WTeO₆ (R3̄), holes | r2SCAN + SOC | Seebeck coefficient α for a doping density of 1e+18/cm³ at 900 K 852 uV/K | Seebeck coefficient α for a doping density of 1e+19/cm³ at 900 K 654 uV/K | Seebeck coefficient α for a doping density of 1e+20/cm³ at 900 K 456 uV/K | Seebeck coefficient α for a doping density of 1e+21/cm³ at 900 K 259 uV/K
Bi₆GeSe₁₀ (R3̄m), holes | r2SCAN + SOC (remark: The undoped crystal's own electrons and holes change the coefficient by 10 μV/K or more up to 10¹⁸ per cm³ at 300 K, up to 10¹⁹ at 600 K and up to 10²⁰ at 900 K, and the second set's often at heavier doping and lower temperature too. Those values, of which some even have their sign reversed, hang on the gap, and on giving electrons and holes the same relaxation time. r2SCAN usually makes a gap too narrow. HSE06 gives these bands a gap of 0.18 eV) | Seebeck coefficient α for a doping density of 1e+20/cm³ at 900 K 204 uV/K | Seebeck coefficient α for a doping density of 1e+21/cm³ at 900 K 124 uV/K
pyrite-type GeN2 (Pa-3), electrons | r2SCAN + SOC | Seebeck coefficient α for a doping density of 1e+18/cm³ at 900 K -744 uV/K | Seebeck coefficient α for a doping density of 1e+19/cm³ at 900 K -545 uV/K | Seebeck coefficient α for a doping density of 1e+20/cm³ at 900 K -349 uV/K | Seebeck coefficient α for a doping density of 1e+21/cm³ at 900 K -167 uV/K
In2Si2O7 (Fd-3m), electrons | HSE06 + SOC | Seebeck coefficient α for a doping density of 1e+18/cm³ at 900 K -489 uV/K | Seebeck coefficient α for a doping density of 1e+19/cm³ at 900 K -294 uV/K | Seebeck coefficient α for a doping density of 1e+20/cm³ at 900 K -122 uV/K
cristobalite-type boron phosphate, holes | HSE06 + SOC | Seebeck coefficient α for a doping density of 1e+18/cm³ at 900 K 917 uV/K | Seebeck coefficient α for a doping density of 1e+19/cm³ at 900 K 718 uV/K | Seebeck coefficient α for a doping density of 1e+20/cm³ at 900 K 520 uV/K | Seebeck coefficient α for a doping density of 1e+21/cm³ at 900 K 321 uV/K
LaInWO6 (P-31c), holes | HSE06 + SOC (remark: The holes are so heavy that they may hop rather than move in bands, which the calculation assumes) | Seebeck coefficient α for a doping density of 1e+18/cm³ at 900 K 887 uV/K | Seebeck coefficient α for a doping density of 1e+19/cm³ at 900 K 689 uV/K | Seebeck coefficient α for a doping density of 1e+20/cm³ at 900 K 491 uV/K | Seebeck coefficient α for a doping density of 1e+21/cm³ at 900 K 294 uV/K
BaCa₂Y₆O₁₂ (P6̄), conduction-band electrons | HSE06 + SOC | Seebeck coefficient α for a doping density of 1e+18/cm³ at 900 K -646 uV/K | Seebeck coefficient α for a doping density of 1e+19/cm³ at 900 K -448 uV/K | Seebeck coefficient α for a doping density of 1e+20/cm³ at 900 K -248 uV/K | Seebeck coefficient α for a doping density of 1e+21/cm³ at 900 K -39 uV/K
Cu₂CdSnSe₂S₂ (Fmm2), holes | r2SCAN + SOC (remark: The undoped crystal's own electrons and holes change the coefficient by 10 μV/K or more up to 10¹⁸ per cm³ at 300 K, up to 10¹⁹ at 600 K and up to 10²⁰ at 900 K, and the second set's often at heavier doping and lower temperature too. Those values, of which some even have their sign reversed, hang on the gap, and on giving electrons and holes the same relaxation time. r2SCAN usually makes a gap too narrow. HSE06 gives these bands a gap of 0.82 eV) | Seebeck coefficient α for a doping density of 1e+18/cm³ at 900 K -76 uV/K | Seebeck coefficient α for a doping density of 1e+19/cm³ at 900 K -17 uV/K | Seebeck coefficient α for a doping density of 1e+20/cm³ at 900 K 286 uV/K | Seebeck coefficient α for a doping density of 1e+21/cm³ at 900 K 171 uV/K
SrHfSiO₅ (C2/c), holes | HSE06 + SOC | Seebeck coefficient α for a doping density of 1e+18/cm³ at 900 K 798 uV/K | Seebeck coefficient α for a doping density of 1e+19/cm³ at 900 K 600 uV/K | Seebeck coefficient α for a doping density of 1e+20/cm³ at 900 K 402 uV/K | Seebeck coefficient α for a doping density of 1e+21/cm³ at 900 K 203 uV/K
BaSrCr2O8 (R-3), electrons | HSE06 + SOC (remark: The electrons are so heavy that they may hop rather than move in bands, which the calculation assumes) | Seebeck coefficient α for a doping density of 1e+18/cm³ at 900 K -898 uV/K | Seebeck coefficient α for a doping density of 1e+19/cm³ at 900 K -699 uV/K | Seebeck coefficient α for a doping density of 1e+20/cm³ at 900 K -501 uV/K | Seebeck coefficient α for a doping density of 1e+21/cm³ at 900 K -302 uV/K
NaGaCl4 (P212121), electrons | HSE06 + SOC | Seebeck coefficient α for a doping density of 1e+18/cm³ at 900 K -553 uV/K | Seebeck coefficient α for a doping density of 1e+19/cm³ at 900 K -356 uV/K | Seebeck coefficient α for a doping density of 1e+20/cm³ at 900 K -172 uV/K
Ti₃O₅(SeO₃) (P1), conduction-band electrons | HSE06 + SOC | Seebeck coefficient α for a doping density of 1e+18/cm³ at 900 K -750 uV/K | Seebeck coefficient α for a doping density of 1e+19/cm³ at 900 K -552 uV/K | Seebeck coefficient α for a doping density of 1e+20/cm³ at 900 K -355 uV/K | Seebeck coefficient α for a doping density of 1e+21/cm³ at 900 K -168 uV/K
Ca₆Ge₂NF (Fm3̄m), conduction-band electrons | HSE06 + SOC | Seebeck coefficient α for a doping density of 1e+18/cm³ at 900 K -293 uV/K | Seebeck coefficient α for a doping density of 1e+19/cm³ at 900 K -329 uV/K | Seebeck coefficient α for a doping density of 1e+20/cm³ at 900 K -161 uV/K
silver metaborate (AgBO₂) (I4̄2d), conduction-band electrons | r2SCAN + SOC | Seebeck coefficient α for a doping density of 1e+18/cm³ at 900 K -545 uV/K | Seebeck coefficient α for a doping density of 1e+19/cm³ at 900 K -348 uV/K | Seebeck coefficient α for a doping density of 1e+20/cm³ at 900 K -165 uV/K
Sr2MgBi2 (Cmc21), electrons | r2SCAN + SOC (remark: The undoped crystal's own electrons and holes change the coefficient by 10 μV/K or more up to 10¹⁸ per cm³ at 600 K and up to 10¹⁹ at 900 K, and the second set's often at heavier doping and lower temperature too. Those values hang on the gap, and on giving electrons and holes the same relaxation time. r2SCAN usually makes a gap too narrow. HSE06 gives these bands a gap of 0.47 eV) | Seebeck coefficient α for a doping density of 1e+18/cm³ at 900 K -221 uV/K | Seebeck coefficient α for a doping density of 1e+19/cm³ at 900 K -326 uV/K | Seebeck coefficient α for a doping density of 1e+20/cm³ at 900 K -161 uV/K | Seebeck coefficient α for a doping density of 1e+21/cm³ at 900 K -69 uV/K
HgZn₂Te₃ (Cc), holes | r2SCAN + SOC (remark: The undoped crystal's own electrons and holes change the coefficient by 10 μV/K or more up to 10¹⁸ per cm³ at 900 K, and the second set's often at heavier doping and lower temperature too. Those values hang on the gap, and on giving electrons and holes the same relaxation time. r2SCAN usually makes a gap too narrow. HSE06 gives these bands a gap of 1.14 eV) | Seebeck coefficient α for a doping density of 1e+18/cm³ at 900 K 489 uV/K | Seebeck coefficient α for a doping density of 1e+19/cm³ at 900 K 403 uV/K | Seebeck coefficient α for a doping density of 1e+20/cm³ at 900 K 216 uV/K | Seebeck coefficient α for a doping density of 1e+21/cm³ at 900 K 76 uV/K
Ba3MoO6 (P21/c), holes | r2SCAN + SOC (remark: The holes are so heavy that they may hop rather than move in bands, which the calculation assumes) | Seebeck coefficient α for a doping density of 1e+18/cm³ at 900 K 835 uV/K | Seebeck coefficient α for a doping density of 1e+19/cm³ at 900 K 637 uV/K | Seebeck coefficient α for a doping density of 1e+20/cm³ at 900 K 438 uV/K | Seebeck coefficient α for a doping density of 1e+21/cm³ at 900 K 239 uV/K
Ba₂BiScO₆ (Fm3̄m), holes | r2SCAN + SOC | Seebeck coefficient α for a doping density of 1e+18/cm³ at 900 K 846 uV/K | Seebeck coefficient α for a doping density of 1e+19/cm³ at 900 K 648 uV/K | Seebeck coefficient α for a doping density of 1e+20/cm³ at 900 K 450 uV/K | Seebeck coefficient α for a doping density of 1e+21/cm³ at 900 K 252 uV/K